DFT results

La11Ni4In9 (Cmmm) | r²SCAN | volume 27.2 Å³/atom
Zn3TeS2 (Cc), nitrogen substitutional on sulfur, site 4a: 0.4 0.26 0.64 | HSE | transition level above valence band (0/-1) 0.07 eV | transition level below conduction band (0/-1) 2.50 eV